Simulation summary

rhombohedral caesium germanium iodide; r²SCAN+rVV10; unit-cell volume (hexagonal axes): 630.3 Å³; number of formula units Z: 3
orthorhombic scandium monosilicate (Sc₂SiO₅) (#36); HSE12; unit-cell volume (Z = 4): 365.3 Å³; volume per atom: 11.42 Å³
TaSi3Ge4 (P-43m); DFT (PBE); unit-cell volume: 187.3 Å³; number of formula units Z: 1
CsCu2ICl2 (P21/m); HSEsol; unit-cell volume (12 atoms): 341.3 Å³